First-principles data

DFT (r2SCAN) run on FeSn2S5 [C2221] finished: unit cell volume = 801.9 Å³, number of atoms in the cell = 32
DFT (r2SCAN) run on cubic Al (aluminum) [I-43d, No. 220] finished: cell volume V (12 atoms) = 205.6 Å³
SevenNet-0 (machine-learned potential) run on Ba2Al2P2O [I4/mmm] (remark: doubtful: it relaxed to a cell whose proportions differ from the given one's by over 8%) finished: conventional cell volume (14 atoms) = 362.6 Å³, volume per atom = 25.90 Å³
hybrid DFT (HSE06) run on trigonal ZrNb2Pb3O9 [P-3m1, No. 164] finished: conventional cell volume = 203.4 Å³, number of atoms in the cell = 15
DFT-PBEsol run on tetragonal InNi2Pt3 [P4/mmm, No. 123] finished: unit cell volume (Z = 1) = 85.27 Å³, volume per atom = 14.21 Å³
PET-MAD-S 1.6 (machine-learned potential) run on Sr3Zn2P4 [C2/m] finished: unit cell volume (Z = 2) = 410.9 Å³
r2SCAN+rVV10 run on cubic Pb3Pd9Na4 [Pm-3m, No. 221] finished: unit cell volume (Z = 1) = 276.0 Å³
DFT-PBEsol run on monoclinic Ni6Sc2Si [C2/m, No. 12] finished: volume of the unit cell (18 atoms) = 228.5 Å³, volume per atom = 12.69 Å³
DFT (r2SCAN) run on CuAu-ordered CuInTe2 [P-4m2] finished: unit-cell volume = 121.4 Å³, number of atoms in the cell = 4
DFT-PBEsol run on monoclinic Cu7Co [P2_1/m, No. 11] finished: cell volume (16 atoms) = 179.1 Å³, volume per atom = 11.19 Å³
PET-OMAD-S+D3(BJ) (machine-learned potential) run on trigonal Al2YInN4 [P3m1, No. 156] finished: unit cell volume (Z = 1) = 105.9 Å³
DFT (r2SCAN) run on Mg3ScN3 [R-3] finished: unit cell volume (hexagonal axes, Z = 6) = 511.6 Å³, volume per atom = 12.18 Å³